Calculations on Ge1 La4 Si3 Zn4 (Imm2) with DFT-r2SCAN yield a unit cell volume of 544.3 Å³, a number of atoms in the cell of 24 and a volume per atom of 22.68 Å³. Calculations on Nb1 O10 Ta3 (Pm) with SevenNet-l3i5 (machine-learned potential) yield a cell volume V (14 atoms) of 250.7 Å³. With MS0, we obtain for Ga4N3As (Pmm2) a unit cell volume (Z = 1) of 109.2 Å³ and a volume per atom of 13.65 Å³. Calculations on Co1 K1 Ni2 O4 (Cmmm) with r2SCAN+U+rVV10 yield a unit cell volume (Z = 2) of 159.4 Å³. Calculations on Br4 Cs1 Nb1 Te1 (Imm2) with DFT-r2SCAN yield a unit cell volume of 543.2 Å³ and a number of formula units Z of 2. With r2SCAN+rVV10, we obtain for La1 Np1 Se4 Tl2 (P2/m) a cell volume V (8 atoms) of 247.0 Å³. With DFT-r2SCAN, we obtain for Ga4 Mo1 Rh5 (P4/mmm) a unit cell volume (10 atoms) of 137.1 Å³ and a volume per atom of 13.71 Å³. Calculations on Li3LuI6 (C2) with r2SCAN+rVV10 yield a conventional cell volume of 645.6 Å³ and a number of formula units Z of 2. Calculations on face-centered cubic Au with DFT-r2SCAN yield a unit-cell volume (4 atoms) of 70.27 Å³. Calculations on Al16 Rh7 Ti6 (Fm3̄m) with DFT-r2SCAN yield a conventional cell volume of 1747 Å³, a number of formula units Z of 4 and a volume per atom of 15.06 Å³. With DFT-r2SCAN, we obtain for Sb1 Sn1 Te2 Y2 (P4̄m2) a cell volume V (Z = 1) of 169.4 Å³ and a volume per atom of 28.24 Å³. Calculations on Br3 F1 In4 (Pmn2₁) with r2SCAN+rVV10 yield a unit cell volume (Z = 2) of 467.8 Å³. Calculations on Hf2Zr3Cu (P4/mmm) with DFT-PBEsol yield a cell volume (6 atoms) of 121.2 Å³. With DFT-r2SCAN, we obtain for Ag2CuIn (Pmm2) (remark: doubtful: it relaxed to a cell whose proportions differ from the given one's by over 8%) a cell volume of 67.96 Å³ and a number of formula units Z of 1. Calculations on cubic perovskite BaBiO₃ with vdW-DF2 yield a unit-cell volume (Z = 1) of 93.72 Å³. Calculations on Cu1 F32 Pa4 Tl11 (Cm) with PBE0 yield a unit cell volume (96 atoms) of 1958 Å³.